Computed values

compound, space group, functional, result
Ge₃SiSn₄, "Pmm2, orthorhombic", HSEsol, cell volume 219.6 Å³; number of formula units Z 1
W, Im-3m, AM05, conventional cell volume 31.24 Å³; number of atoms in the cell 2; volume per atom 15.62 Å³
AsFMo, "R3m, rhombohedral", LDA, volume of the conventional unit cell (hexagonal axes) 138.0 Å³; number of formula units Z 3
Ca3Ni3(AsO4)4, P21/c, r²SCAN+U, cell volume (Z = 2) 687.4 Å³
HfCoSi, P4/nmm, SevenNet-l3i5 (machine-learned potential), cell volume 89.65 Å³; number of formula units Z 2
InGa5Te3Se3, Cm, PET-OMAD-S+D3(BJ) (machine-learned potential), volume of the conventional unit cell (24 atoms) 620.5 Å³
AsCdGaO, "Pca2₁, orthorhombic", r²SCAN+rVV10, conventional cell volume 290.4 Å³; number of formula units Z 4
Br₆TaV, "P3̄1m, trigonal", r²SCAN+U+rVV10, conventional cell volume (Z = 1) 229.5 Å³
CuGa₂Gd, "Cmmm, orthorhombic", PET-OMat-S (machine-learned potential), volume of the conventional unit cell (16 atoms) 305.3 Å³
CsO3Cl, R3m, MACE-MPA-0+D3(BJ) (machine-learned potential), unit cell volume (hexagonal axes) 306.6 Å³; number of formula units Z 3
AuMg₂Sc₂, "I4/mmm, tetragonal", PBEsol, conventional cell volume 212.5 Å³; number of formula units Z 2; volume per atom 21.25 Å³
AgAl2Cl7, Cc, r²SCAN+rVV10, conventional cell volume (40 atoms) 1046 Å³
lithium orthothiophosphate, "I4̄2m, tetragonal", r²SCAN, cell volume 312.5 Å³; number of formula units Z 2
PdNiGe, P21/m, MACE-MPA-0 (machine-learned potential), unit-cell volume 83.82 Å³; number of atoms in the cell 6
CoRuSi₂, "P2₁, monoclinic", PBEsol, volume of the conventional unit cell 94.98 Å³; number of formula units Z 2; volume per atom 11.87 Å³
Ag2CdGeTe2Se2, C2, r²SCAN+rVV10, cell volume 456.6 Å³; number of formula units Z 2